First-principles data

Calculations on Li4ZnFe3O8 (lithium zinc iron oxide) (R-3m) with r2SCAN yield a magnetic moment of 4.0 μB/formula unit. Calculations on VH4O2BrCl (Cm) with LDA (remark: not the ground state) yield a total magnetic moment of 3.00 μB per formula unit.